First-principles data

Calculations on Ca2MgAg2 (P4/mbm) with r²SCAN yield a T_vis of a 10 nm film of 49 %, a hyperbolic bandwidth of 0.00 eV and an avg. Im ε_inter for λ from 800 to 2500 nm of 33.
Calculations on BaCaCu2Si2 (P-3m1) with r²SCAN yield a T_vis of a 10 nm film of 45 %, a hyperbolic bandwidth of 0.06 eV and an avg. Im ε_inter for λ from 800 to 2500 nm of 19.
With r²SCAN, we obtain for CuAu-type LiBi a T_vis of a 10 nm film of 62 %, a hyperbolic bandwidth of 1.17 eV and an avg. Im ε_inter for λ from 800 to 2500 nm of 9.5.
With r²SCAN, we obtain for ScTi2N3 (Immm) a T_vis of a 10 nm film of 81 %, a hyperbolic bandwidth of 0.00 eV and an avg. Im ε_inter for λ from 800 to 2500 nm of 14.